First-principles data

| crystal | space group | system | functional | surface formation energy [J m-2] |
|---|---|---|---|---|
| ordered Cd0.5Zn0.5S | P-4m2 | (1 0 0)-oriented surface | DFT (r2SCAN) | 0.49 |